Simulation summary

Si24.3Y7.7Al3.2O64.9 glass | r2SCAN with HSE06's shift (remark: a learned potential made the glass) | calculated Tauc gap 6.490 eV | refractive index at 633 nm 1.626
Y15.4Zr15.4Hf5O64.1 glass | r2SCAN with HSE06's shift (remark: a learned potential made the glass) | calculated Tauc gap 5.21 eV | refractive index at 633 nm 2.089
B21.3Si18.1O45.4N15.1 glass | r2SCAN with HSE06's shift (remark: a learned potential made the glass) | calculated Tauc gap 5.63 eV | refractive index at 633 nm 1.583
Hf18.8La14.5Al2.9O63.8 glass | r2SCAN with HSE06's shift (remark: a learned potential made the glass) | calculated Tauc gap 5.455 eV | refractive index at 633 nm 2.035
germanium-silicon-tellurium-selenium glass (25 at.% Ge, 25 at.% Si, 28 at.% Te and 22 at.% Se) | r2SCAN with HSE06's shift (remark: a learned potential made the glass; this method failed a lab check: Tauc gap, between like materials) | calculated Tauc gap 0.988 eV
Hf25.8Al9.1O65.2 glass | r2SCAN with HSE06's shift (remark: a learned potential made the glass) | calculated Tauc gap 5.498 eV | refractive index at 633 nm 2.014
melt-quenched amorphous Ti-Si-Zn-O (cation ratio Ti:Si:Zn = 62:20:18) | r2SCAN with HSE06's shift (remark: a learned potential made the glass) | calculated Tauc gap 4.200 eV | refractive index at 633 nm 2.146
(Al0.58Y0.42)2O3 glass | r2SCAN with HSE06's shift (remark: a learned potential made the glass) | calculated Tauc gap 5.672 eV | refractive index at 633 nm 1.814
Si36Al4.9O18.3N40.7 glass | r2SCAN with HSE06's shift (remark: a learned potential made the glass) | calculated Tauc gap 5.111 eV | refractive index at 633 nm 1.898
amorphous Hf82Sc12Si6 oxynitride with 30% N | r2SCAN with HSE06's shift (remark: a learned potential made the glass) | calculated Tauc gap 3.720 eV | refractive index at 633 nm 2.291
germanium-selenium-sulfur glass (24 at.% Ge, 60 at.% Se and 16 at.% S) | r2SCAN with HSE06's shift (remark: a learned potential made the glass; this method failed a lab check: Tauc gap, between like materials) | calculated Tauc gap 1.961 eV
Si20.1B15.8O64 glass | r2SCAN with HSE06's shift (remark: a learned potential made the glass) | calculated Tauc gap 8.100 eV | refractive index at 633 nm 1.471